r2SCAN meta-GGA run on CoPSe (Pbca, #61) finished: d_NN(Co–P) = 2.21 Å, d_NN(P–Se) = 2.33 Å
r2SCAN meta-GGA run on SnBiCa2O6 (R3, #146) finished: d_NN(Sn–O) = 2.05 Å, d_NN(Bi–O) = 2.18 Å, d_NN(Ca–O) = 2.32 Å
r2SCAN meta-GGA run on RbCr5Se8 (C2/m) finished: d_NN(Cr–Se) = 2.49 Å, d_NN(Rb–Se) = 3.54 Å
r2SCAN+rVV10 run on PuYCs2Se4 (P2/m, #10) finished: d_NN(Y–Se) = 2.89 Å, d_NN(Pu–Se) = 2.94 Å, d_NN(Cs–Se) = 3.56 Å
r2SCAN+rVV10 run on ordered CaSe0.75S0.25 (P4/mmm, #123) finished: d_NN(Ca–S) = 2.86 Å, d_NN(Ca–Se) = 2.90 Å
r2SCAN meta-GGA run on Ba2CuZnSn2 (P-6m2) finished: d_NN(Cu–Sn) = 2.66 Å, d_NN(Zn–Sn) = 2.66 Å, d_NN(Ba–Cu) = 3.62 Å
r2SCAN meta-GGA run on CuZr2Sc (I4/mmm, #139) finished: d_NN(Sc–Cu) = 2.81 Å, d_NN(Zr–Cu) = 2.85 Å, distance between nearest zirconium atoms = 3.16 Å
r2SCAN+rVV10 run on OsCu2CsCl8 (C2/m, #12) finished: d_NN(Cu–Cl) = 2.22 Å, d_NN(Os–Cl) = 2.29 Å, d_NN(Cs–Cl) = 3.43 Å
r2SCAN+rVV10 run on Am2RbCl8 (C2/m, #12) finished: d_NN(Am–Cl) = 2.76 Å, d_NN(Rb–Cl) = 3.31 Å
r2SCAN+rVV10 run on C8H2Cu2N12O (C2/c) finished: d_NN(O–H) = 0.97 Å, d_NN(C–N) = 1.16 Å, d_NN(Cu–N) = 1.94 Å
r2SCAN meta-GGA run on U2SbO2 (I4/mmm, #139) finished: d_NN(U–O) = 2.34 Å, d_NN(U–Sb) = 3.36 Å
r2SCAN+rVV10 run on Ba6N3ClF2 (P-3m1, #164) finished: d_NN(Ba–N) = 2.75 Å, d_NN(Ba–F) = 2.91 Å, d_NN(Ba–Cl) = 3.30 Å